DFT results

crystal & symmetry & system & theory & remark & result & experiment \\
\hline
orthorhombic Mn$_{3}$FeV$_{2}$Al$_{2}$ & Fmmm, #69 & - & optPBE-vdW & doubtful & volume 12.1 Å³ per atom & - \\
1T-titanium(IV) sulfide & P$\bar{3}$m1, #164 & - & r2SCAN+rVV10 shifted to the HSE06 gap & - & refractive index at long wavelengths 3.74; electronic permittivity 14.0; refractive index at 589 nm 4.40; birefringence at long wavelengths 0.906; birefringence at 589 nm 1.127; onset of direct absorption at 1 per μm 1.16 eV & refractive index 3.7, electronic permittivity 13.7 (in the basal plane, infrared reflectivity) \\
tetragonal cesium tetraperoxotantalate & I$\bar{4}$2m, #121 & - & r2SCAN & - & largest clamped film e31f 0.27 C/m²; largest harvesting figure 0.94 GPa & - \\
cubic Mn$_{3}$SnC & Pm$\bar{3}$m, #221 & Mössbauer hyperfine parameters of 119Sn & r2SCAN & - & isomer shift against CaSnO3 or SnO2 (Sn) 1.74 mm/s; quadrupole splitting (Sn) -0.40 mm/s; field gradient Vzz (Sn) 4.84 ×10²¹ V/m²; field gradient's asymmetry (Sn) 0.00 & - \\